Simulation summary

Task: estimate the WC result for HgPbSTe (R3m).
Answer: unit cell volume (hexagonal axes, Z = 3) 403.1 Å³ and volume per atom 33.60 Å³

Q: What does r²SCAN+rVV10 give for SrC3 (C2/m)?
A: The unit cell volume is 981.8 Å³ and the number of atoms in the cell is 64.

Task: estimate the PBEsol+U result for CsRb₂MnO₄ (cesium rubidium manganese oxide) (I4̄).
Answer: unit cell volume (16 atoms) 367.3 Å³

Q: What does LDA give for TaNiSi₄ (tantalum nickel silicide) (R3̄m)?
A: The unit cell volume (hexagonal axes, 18 atoms) is 258.0 Å³ and the volume per atom is 14.34 Å³.